{"compound": "Zn3Al5", "space_group": "P4/mmm", "method": "DFT (r2SCAN)", "energy above hull (E_hull) [meV per atom]": 17, "cohesive energy [eV/atom]": 2.78, "DOS at E_F [per eV per atom]": 0.33, "unenhanced Sommerfeld coefficient γ [mJ/(mol K²)]": 6.32, "mass per unit volume [g cm⁻³]": 4.47}
{"compound": "Ni2CoNpO8", "space_group": "Cmmm", "method": "r²SCAN+U", "energy above hull (E_hull) [meV per atom]": 131, "DOS at E_F [per eV per atom]": 0.23, "unenhanced Sommerfeld coefficient γ [mJ/(mol K²)]": 6.6, "mass per unit volume [g cm⁻³]": 7.14, "formation energy per atom including spin-orbit coupling [eV/atom]": -1.611}
{"compound": "Cu8Al", "space_group": "I4/mmm", "method": "DFT (r2SCAN)", "energy above hull (E_hull) [meV per atom]": 6, "cohesive energy [eV/atom]": 3.95, "DOS at E_F [per eV per atom]": 0.30, "unenhanced Sommerfeld coefficient γ [mJ/(mol K²)]": 6.48, "mass per unit volume [g cm⁻³]": 8.43}
{"compound": "SrAg4Al6", "space_group": "P-6m2", "method": "DFT (r2SCAN)", "energy above hull (E_hull) [meV per atom]": 17, "cohesive energy [eV/atom]": 3.33, "DOS at E_F [per eV per atom]": 0.27, "unenhanced Sommerfeld coefficient γ [mJ/(mol K²)]": 6.9, "mass per unit volume [g cm⁻³]": 5.48}
{"compound": "LaYMgZn", "space_group": "F-43m", "method": "DFT (r2SCAN)", "energy above hull (E_hull) [meV per atom]": 73, "cohesive energy [eV/atom]": 2.99, "DOS at E_F [per eV per atom]": 1.10, "unenhanced Sommerfeld coefficient γ [mJ/(mol K²)]": 10.40, "mass per unit volume [g cm⁻³]": 4.91}
{"compound": "Y7NBr12", "space_group": "R-3", "method": "r²SCAN+rVV10", "energy above hull (E_hull) [meV per atom]": 34, "cohesive energy [eV/atom]": 4.57, "DOS at E_F [per eV per atom]": 0.33, "unenhanced Sommerfeld coefficient γ [mJ/(mol K²)]": 15.8, "mass per unit volume [g cm⁻³]": 4.83}
{"compound": "Ca2Ni4SnAs3", "space_group": "P-4m2", "method": "DFT (r2SCAN)", "energy above hull (E_hull) [meV per atom]": 59, "cohesive energy [eV/atom]": 4.09, "DOS at E_F [per eV per atom]": 0.58, "unenhanced Sommerfeld coefficient γ [mJ/(mol K²)]": 13.7, "mass per unit volume [g cm⁻³]": 6.46, "formation energy per atom including spin-orbit coupling [eV/atom]": -0.625}
{"compound": "Y6Ge2SbS3", "space_group": "C2/m", "method": "DFT (r2SCAN)", "energy above hull (E_hull) [meV per atom]": 49, "cohesive energy [eV/atom]": 5.39, "DOS at E_F [per eV per atom]": 0.18, "unenhanced Sommerfeld coefficient γ [mJ/(mol K²)]": 5.2, "mass per unit volume [g cm⁻³]": 5.10, "formation energy per atom including spin-orbit coupling [eV/atom]": -1.733}
{"compound": "Zr2V3Mo", "space_group": "R-3m", "method": "DFT (r2SCAN)", "energy above hull (E_hull) [meV per atom]": 15, "cohesive energy [eV/atom]": 5.22, "DOS at E_F [per eV per atom]": 1.23, "unenhanced Sommerfeld coefficient γ [mJ/(mol K²)]": 17.34, "mass per unit volume [g cm⁻³]": 7.02}
{"compound": "AuAsTe", "space_group": "Ima2", "method": "r²SCAN+rVV10", "energy above hull (E_hull) [meV per atom]": 74, "cohesive energy [eV/atom]": 3.11, "DOS at E_F [per eV per atom]": 0.31, "unenhanced Sommerfeld coefficient γ [mJ/(mol K²)]": 2.19, "mass per unit volume [g cm⁻³]": 8.64, "formation energy per atom including spin-orbit coupling [eV/atom]": 0.017}
{"compound": "Pt9ZnSb2", "space_group": "P4/mmm", "method": "DFT (r2SCAN)", "energy above hull (E_hull) [meV per atom]": 51, "cohesive energy [eV/atom]": 5.07, "DOS at E_F [per eV per atom]": 0.38, "unenhanced Sommerfeld coefficient γ [mJ/(mol K²)]": 10.7, "mass per unit volume [g cm⁻³]": 17.86, "formation energy per atom including spin-orbit coupling [eV/atom]": -0.221}
{"compound": "CaPdBi2", "space_group": "Cmcm", "method": "r²SCAN+rVV10", "energy above hull (E_hull) [meV per atom]": 78, "cohesive energy [eV/atom]": 3.50, "DOS at E_F [per eV per atom]": 0.45, "unenhanced Sommerfeld coefficient γ [mJ/(mol K²)]": 4.28, "mass per unit volume [g cm⁻³]": 9.12, "formation energy per atom including spin-orbit coupling [eV/atom]": -0.537}